Task: estimate the PBEsol result for NbTa3O10 [No. 38] (-3.6% biaxial (001) strain at constant perpendicular cell length) (remark: doubtful).
Answer: mh* (harmonic average over directions) 1.698 mₑ

Task: estimate the PBE result for zinc blende silicon carbide.
Answer: mh* (harmonic average over directions) 0.487 mₑ
In the lab, it shows a hole mass of 0.45 m_e (3C).

Task: estimate the PBEsol result for ZrSi2N4 [P21/m] (on the lattice of GeSi2N4).
Answer: mh* (harmonic average over directions) 1.555 mₑ

Q: What does SCAN give for NbCu2KSe4 [No. 40] (under 4 GPa) (remark: doubtful)?
A: The mh* (harmonic average over directions) is 0.913 mₑ.

Q: What does PBEsol give for cubic antiperovskite Ca3NSb ((111) plane strained biaxially by -1%) (remark: doubtful: the gap is so narrow that the bands may be inverted)?
A: The mh* (harmonic average over directions) is 0.129 mₑ.

Q: What does RPBE give for AlGaN2 [No. 156] ((0001) plane strained biaxially by -2.4%)?
A: The mh* (harmonic average over directions) is 0.573 mₑ, the strain energy Es is 18.16 meV per atom and the average of the two in-plane principal stresses (tension taken as positive) is -10.87 GPa.

Q: What does PBEsol give for ZnCdS2 [No. 115] (under 1 GPa)?
A: The mh* (harmonic average over directions) is 0.319 mₑ.

Q: What does r2SCAN give for AlScN2 [No. 156] (constrained to the ScGaN2 lattice)?
A: The mh* (harmonic average over directions) is 3.364 mₑ.

Q: What does PBEsol give for hexagonal zinc(II) selenide?
A: The mh* (harmonic average over directions) is 0.258 mₑ, the Hill shear modulus is 27.96 GPa, the Young's modulus (Voigt–Reuss–Hill average) is 73.41 GPa, the single-crystal elastic constant C11 is 105.0 GPa and the single-crystal elastic constant C12 is 50.36 GPa.
When ZnSe (F-43m) is measured, the shear modulus is 29.1 GPa and the Young's modulus is 71 GPa (polycrystal). When ZnSe (phase not stated) is measured, the hole mass is 0.6 m_e (300 K, zincblende and wurtzite not distinguished).

Task: estimate the PBE result for MgZnO2 [P-6m2].
Answer: mh* (harmonic average over directions) 1.025 mₑ

Q: What does PBEsol give for sodium indate [No. 194] (remark: doubtful)?
A: The mh* (harmonic average over directions) is 1.954 mₑ.

Task: estimate the LDA result for Al2InPAs2 [No. 119] ((001) plane strained biaxially by +1.5%).
Answer: mh* (harmonic average over directions) 0.201 mₑ, strain energy Es 3.352 meV per atom and average of the two in-plane principal stresses (tension taken as positive) 1.522 GPa

Q: What does LDA give for TiSiC2 [No. 156] (uniaxially strained by +2.25% along [11-20]) (remark: doubtful: the k-points may have missed a band edge, or a crossing of bands)?
A: The mh* (harmonic average over directions) is 0.387 mₑ.

Q: What does r²SCAN+D3(BJ)-ATM give for Mg4Se3S5 [No. 1] (remark: doubtful)?
A: The mh* (harmonic average over directions) is 0.465 mₑ.

Q: What does r2SCAN give for MgGeO3 [R-3c] (remark: doubtful)?
A: The mh* (harmonic average over directions) is 1.159 mₑ.

Q: What does PBEsol give for GaYN2 [No. 115]?
A: The mh* (harmonic average over directions) is 1.372 mₑ, the Hill shear modulus is 32.52 GPa, the Young's modulus (Voigt–Reuss–Hill average) is 90.45 GPa, the single-crystal elastic constant C11 is 226.1 GPa and the single-crystal elastic constant C12 is 68.44 GPa.

Q: What does PBE+D2 give for zinc blende boron arsenide ((111) plane strained biaxially by +1.2%)?
A: The mh* (harmonic average over directions) is 0.233 mₑ, the strain energy Es is 4.215 meV per atom and the average of the two in-plane principal stresses (tension taken as positive) is 4.136 GPa.

Q: What does PBEsol give for BN [F-43m] (at 2 GPa)?
A: The mh* (harmonic average over directions) is 0.517 mₑ, the Hill shear modulus is 391.8 GPa, the Young's modulus (Voigt–Reuss–Hill average) is 882.2 GPa, the single-crystal elastic constant C11 is 801.5 GPa and the single-crystal elastic constant C12 is 188.6 GPa.
Experiment gives BN (cubic (c-BN), F-43m) at ambient pressure a shear modulus of 405 GPa. Experiment gives BN (cubic, F-43m) at ambient pressure a Young's modulus of 900 GPa (polycrystal, 298 K, binderless sintered, grain size 2-12 um), a C11 of 820 GPa (298 K) and a C12 of 190 GPa (298 K).

Q: What does GLLB-SC give for CdZn2Hg3S3Se3 [No. 157]?
A: The mh* (harmonic average over directions) is 0.186 mₑ.

Task: estimate the rSCAN result for rubidium telluride [No. 225] (constrained to the Rb2Se lattice) (remark: doubtful).
Answer: mh* (harmonic average over directions) 1.888 mₑ

Task: estimate the r2SCAN result for antifluorite potassium telluride (uniaxially strained by +2% along [001]) (remark: doubtful).
Answer: mh* (harmonic average over directions) 2.567 mₑ

Task: estimate the PBEsol+D3(BJ) result for LiBeSb [P4/nmm].
Answer: mh* (harmonic average over directions) 0.222 mₑ

Task: estimate the PBEsol+D3(BJ) result for Mg2CaAs2 [No. 164].
Answer: mh* (harmonic average over directions) 0.244 mₑ

Q: What does GLLB-SC give for InAlP2 [P-4m2] (+1.6% biaxial strain in the (100) plane)?
A: The mh* (harmonic average over directions) is 0.300 mₑ.